{"formula": "Ga4IrZr", "sg": "Cmcm", "xc": "r²SCAN", "electronic density of states at the Fermi level N(EF) [per eV per atom]": 0.32}
{"formula": "Ac3AsSe3", "sg": "R3c", "case": "neutral Se vacancy (V_Se)", "xc": "r²SCAN", "ΔM_tot per vacancy [μ_B]": 0.00}
{"formula": "SbTe3Ti3", "sg": "P63/m", "xc": "r2SCAN+rVV10", "resistivity–mean free path product along the worst axis [×10⁻¹⁶ Ω m²]": 110, "current spin polarization [%]": 11}
{"formula": "TiO2 (100) (P42/mnm) on a tetragonal SnO2 (110) substrate, fit 2", "xc": "r2SCAN+rVV10 with HSE06 band edges", "valence-band edge of TiO2 above that of SnO2 [eV]": 0.706, "conduction-band edge of TiO2 above that of SnO2 [eV]": 1.23}
{"formula": "amorphous In2O3-ZnO-SiO2 (molar ratio 44.9:36.2:18.8)", "xc": "r2SCAN+rVV10", "remark": "a learned potential made the glass", "specific heat capacity in the harmonic approximation at 100 K [J g⁻¹ K⁻¹]": 0.187, "specific heat capacity in the harmonic approximation at 150 K [J g⁻¹ K⁻¹]": 0.268, "specific heat capacity in the harmonic approximation at 200 K [J g⁻¹ K⁻¹]": 0.329, "specific heat capacity in the harmonic approximation at 250 K [J g⁻¹ K⁻¹]": 0.375, "specific heat capacity in the harmonic approximation at room temperature [J g⁻¹ K⁻¹]": 0.408, "specific heat capacity in the harmonic approximation at 400 K [J g⁻¹ K⁻¹]": 0.451}
{"formula": "Al2B28Mg", "sg": "P1", "expt.": "Mg0.5AlB14 (alloy, MgAlB14 type, orthorhombic, Imma): density 2.6 g/cm³", "xc": "r²SCAN", "E_hull [meV atom⁻¹]": 0.0, "cohesive energy Ec [eV/atom]": 5.99, "ρ [g cm⁻³]": 2.61}
{"formula": "Na2Ni3O7", "sg": "P-1", "xc": "r2SCAN+U", "E_hull [meV atom⁻¹]": 51, "ρ [g cm⁻³]": 4.31}
{"formula": "GePTe2Y4", "sg": "P2/m", "xc": "r2SCAN+rVV10", "spectral width of the hyperbolic regime [eV]": 0.09, "mean imaginary part of the interband dielectric function from 800 to 2500 nm": 2.1}